{"compound": "PtInS", "space_group": "Pmn2₁, orthorhombic", "method": "r²SCAN", "energy above hull [meV/atom]": 70, "cohesive energy [eV/atom]": 4.26, "states at Fermi level [per eV per atom]": 0.26, "unenhanced Sommerfeld coefficient [mJ/(mol K²)]": 1.83, "density [g/cm³]": 9.44, "formation energy with spin-orbit coupling [eV/atom]": -0.566}